Simulation summary

[r2SCAN] orthorhombic La3ScSn2 (Immm): μ_0M_s = 0.13 T, spin polarisation at the Fermi level = 37 %
[r2SCAN with HSE06 band edges] Ir2S3 (Pbcn), Br on S's site, site 8d at 0.15 0.11 0.39 (remark: further charges may be stable): number of unpaired electrons in the +1 charge state = 0.00, number of unpaired electrons in the 0 charge state = 1
[r2SCAN] hexagonal ZrCo6Si4 (P-6m2): G = 118 GPa, elastic modulus (E) = 297 GPa, Poisson ratio (ν) = 0.26, theoretical density = 7.17 g/cc, inverse volume compressibility = 210 GPa, universal anisotropy index A^U = 0.06
[BEEF-vdW, with its ensemble's spread] w-InN: formation energy per atom = 0.15 eV atom⁻¹ [observed: formation enthalpy = -17.6 kJ/mol (wurtzite, 298 K)]
[r2SCAN] tetragonal FeRuRh6 (P4/mmm): maximum sphere-projected spin moment = 3.43 μ_B
[r2SCAN+rVV10 shifted to the HSE06 gap] tetragonal CdZnTe2 (I-42d): refractive index in the long-wavelength limit = 2.71, ε∞ = 7.36, n(589 nm) = 3.07, double refraction at long wavelengths = 0.019, optical anisotropy Δn (589 nm) = 0.029, threshold energy for direct absorption of 1 per micrometer = 1.93 eV
[HSE06] CsRb2Cu3As2 (R-3m): calculated minimum direct band gap = 2.00 eV, calculated band gap with SOC = 1.99 eV
[HSE06] Ta3Ni (P4/mmm): bulk modulus B0 = 210 GPa
[r2SCAN] orthorhombic K2Ni3S4 (Fddd): effective mass of electrons = 1.40 m_e
[r2SCAN] cubic Sc4As3Se (Pm-3m), neutral O interstitial defect, supercell size: 32 atoms: maximum host-atom displacement = 0.346 Å
[r2SCAN] tetragonal K4AtO5 (I4): formation energy per atom = -1.24 eV atom⁻¹
[r2SCAN+U and HSE06] monoclinic FeP3O9 (Cc): largest squared electromechanical coupling factor for thickness-shear vibration = 0.0 %, maximum clamped-film piezoelectric constant e31,f = 0.04 C/m2, maximum energy harvesting figure of merit = 0.03 GPa